* Ga3BN4 (#8), (010)-oriented surface: r²SCAN γ_surf 1.38 J m-2
* BiMn2O6 (#162): r²SCAN width of the photon-energy range with indefinite permittivity 0.00 eV, C*ab 9, lightness in CIE L*a*b* colour space 57, CIELAB red–green component -4, color coordinate b* -8, lowest principal plasma energy 1.83 eV
* Ag8Si (#139): r²SCAN N(EF) 0.27 per eV per atom
* BeZnP4 (C2221): r2SCANh total magnetic moment per atom 0.00 μ_B/atom
* CdTa(BF4)F6 (#14): r²SCAN boron electric field gradient (Vzz) 0.082 ×10²¹ V/m², asymmetry parameter η of the B EFG tensor 0.65, absolute value of the nuclear quadrupole coupling constant of boron 0.081 MHz, position of the highest-frequency peak in the boron NQR spectrum 0.043 MHz
* YMoF6 (#148): harmonic phonons (r2SCAN+U, with PBEsol+U's Born charges) lowest q = 0 optical phonon wavenumber at the r2SCAN+U level (negative for an unstable mode) 62 cm^-1, r2SCAN+U wavenumber of the highest optical mode at Γ excluding the non-analytical term 617 cm^-1, minimum phonon frequency over cell-doubling q-points calculated with r2SCAN+U (negative values indicate imaginary modes) 47 cm^-1, r2SCAN+U most negative phonon frequency (0 if no imaginary modes) 0 cm^-1, highest r2SCAN+U phonon frequency 617 cm^-1, centroid of the r2SCAN+U phonon DOS 256 cm^-1
* ZrSi contact on AlSb(001): r²SCAN interfacial energy 1.09 J m-2
* NaYPuBr6 (#163): r2SCAN+rVV10 E_above_hull 22 meV/atom, cohesive energy per atom 3.94 eV atom⁻¹, mass per unit volume 4.72 g/cm³, E_form (SOC) -1.895 eV atom⁻¹
* CaP2S4 (#87), using the CaB2S4 cell parameters: HSE06 calculated energy gap 0.00 eV
* Ti5Si (#155): WC formation enthalpy -0.32 eV atom⁻¹
* Ce2GaNbN5 (#36): r²SCAN total magnetic moment per atom 0.00 μ_B/atom
* Sc2Mn4Cu3C3 (#15): r²SCAN average net Bader charge per Sc atom 1.66 e, average net Bader charge per Mn atom 0.76 e, average net Bader charge per Cu atom -0.61 e, average net Bader charge per C atom -1.51 e
* Ba3In2O5F2 (#139): r²SCAN modulus of rigidity (G) 39 GPa, Young's modulus 103 GPa
* Ga4Sb3As (I-42m), holes: r2SCAN + spin-orbit coupling (remark: The undoped crystal's own electrons and holes change the coefficient by 10 μV/K or more up to 10¹⁸ per cm³ at 600 K and up to 10¹⁹ at 900 K, and the second set's often at heavier doping and lower temperature too. Those values, of which some even have their sign reversed, hang on the gap, and on giving electrons and holes the same relaxation time. r2SCAN usually makes a gap too narrow. HSE06 gives these bands a gap of 0.73 eV) peak thermoelectric power factor per relaxation time at room temperature for a thermopower magnitude of 100 μV/K or more 4.3 ×10¹⁰ W/(m K² s), peak thermoelectric power factor per relaxation time at 600 K for a thermopower magnitude of 100 μV/K or more 15 ×10¹⁰ W/(m K² s), peak thermoelectric power factor per relaxation time at 900 K for a thermopower magnitude of 100 μV/K or more 36 ×10¹⁰ W/(m K² s)
* KAuSn (#62): r²SCAN calculated energy gap 0.00 eV
* CaYPd4Al2 (#187): r²SCAN imaginary part of the dielectric constant due to interband transitions at 3 eV 7.9, imaginary part of the dielectric constant due to interband transitions at 5 eV 4.2